[HSE06+D3] (Se4)(SO3F)2 (space group P-1, #2): total spin moment per formula unit = 0.00 μB
[r²SCAN+rVV10] Cd4Se3S (space group P-43m, #215): total magnetic moment per formula unit = 0.00 μB
[r2SCAN meta-GGA] IrPt5Ni3 (space group P31m) (remark: another spin order may be lower): total spin moment = 5.57 μB/formula unit
[r2SCAN meta-GGA] LuY2Pt (space group Pna21, #33): total spin moment = 0.51 μB per formula unit
[r2SCAN meta-GGA] SrPdIn4 (space group Cmcm, #63): total magnetic moment = 0.00 μB/formula unit
[PBE+U] LiCuVO4 (lithium copper vanadate) (space group Imma, #74) (remark: in its own antiferromagnetic order): magnetic moment per formula unit = 0.00 μB
[r²SCAN+rVV10] K2Ga4O7 (space group P21/c, #14): magnetic moment = 0.00 μB per formula unit
[r2SCAN meta-GGA] CaCo2Ga (space group Pmma, #51): total spin moment = 3.26 μB per formula unit
[r2SCAN meta-GGA] ZrSnTe (space group P4/nmm, #129): net magnetic moment = 0.00 μB per formula unit
[r²SCAN+rVV10] MgAu2I4 (space group I41/a): net moment = 0.00 μB/formula unit
[DFT-LDA] Rb2LiMnH6 (space group P-3m1, #164): magnetic moment = 2.0 μB/formula unit
[DFT (PBE)] rock-salt LuTe (space group Fm-3m): magnetic moment = 0.00 μB/formula unit